DFT (r2SCAN) run on Ca3Ga2O6 (space group I4/mmm), +1% uniaxial strain along [100] finished: mean atomic volume = 12.3 Å³ per atom
r2SCAN+rVV10 run on Cd2As3P (space group C2) finished: formation energy = -0.13 eV atom⁻¹
r2SCAN+rVV10 run on Ni(111)/ZnWO4(010) stack (remark: this method failed a lab check: a work of adhesion's change between two substrates) finished: separation work = 1.13 J m⁻², interfacial work of adhesion (bounded above by 2γ of the metal) = 1.13 J m⁻², Young contact angle θY = 123 deg
r2SCAN+rVV10 run on La3TeI7 (space group P3m1), (10-11) surface (remark: may be polar) finished: surface energy σ = 0.30 J m⁻²
hybrid DFT (HSE06) run on K2MgTe2 (space group Ibam) finished: theoretical energy gap = 3.26 eV
DFT (r2SCAN) run on Ru3Al2B2 (space group Cmmm) finished: resistivity temperature coefficient α at room temperature = 0.37 % per K, 77 K resistivity = 7.0 uOhm cm, lowest 8 nm nanowire resistivity among the three axes at room temperature = 50 uOhm cm, 300 K current-weighted mean free path of conduction electrons = 6.6 nm, Drude relaxation time at room temperature = 7.2 fs, electron thermal conductivity ke at room temperature (WF law) = 18 W m-1 K-1
DFT (PBEsol) run on Y5SeP4 (space group R-3m) finished: mean atomic volume = 22.2 Å³ per atom
r2SCAN+rVV10 run on Cd3TeS2 (space group Fdd2), 300 K finished: median free path ℓ of the phonons that carry heat = 100 nm, median group velocity vg of the heat carriers = 1.7 km/s, κ-weighted median phonon relaxation time = 53 ps